With r2SCAN+rVV10, we obtain for orthorhombic Rb2S5(001) covered by orthorhombic CuTe(001) a minimum atom–atom distance between film and substrate of 3.53 angstrom and an interfacial dipole shift of 0.322 eV.